Simulation summary

formula & space group & theory & result \\
\hline
copper gold germanide (Cu5Au6Ge) & Cmmm, no. 65 & r²SCAN & EFG V_zz (Ge) -0.96 ×10²¹ V/m²; EFG asymmetry (Ge) 0.79; magnitude of e²qQ/h at the Ge site 4.57 MHz; maximum germanium nuclear quadrupole resonance (NQR) frequency 0.722 MHz \\
ZrHfSrBaO6 & P2_1, no. 4 & r²SCAN & EFG V_zz (Ba) -4.41 ×10²¹ V/m²; EFG asymmetry (Ba) 0.23; magnitude of e²qQ/h at the Ba site 25.2 MHz; maximum barium nuclear quadrupole resonance (NQR) frequency 12.7 MHz; EFG V_zz (Sr) -3.35 ×10²¹ V/m²; EFG asymmetry (Sr) 0.07 \\